{"compound": "Sr8Y3Cu8ScNb4O32", "space_group": "P1", "method": "r²SCAN+U", "largest atomic moment [μB]": 0.61, "magnetisation [T]": 0.00, "lead of parallel spins over the best other order [meV per magnetic atom]": -156}
{"compound": "YMg2Au2Ga2", "space_group": "R-3m", "method": "DFT-r2SCAN", "unscreened plasma energy of free electrons [eV]": 5.27, "least unscreened plasma energy over polarisations [eV]": 5.03, "lowest plasmon [eV]": 12.87, "plasmonic quality −ε1/ε2 at 633 nm": 0.09, "sunlight absorbed by an opaque piece [%]": 40, "daylight through a 10 nm film [%]": 41}